Calculated properties

We ran r²SCAN on Li3Sn2 in P21/m and found that its Sn 5s partial density of states at the Fermi level per eV per Sn atom is 0.046 and its Sn 5p partial density of states at the Fermi level per eV per Sn atom is 0.32.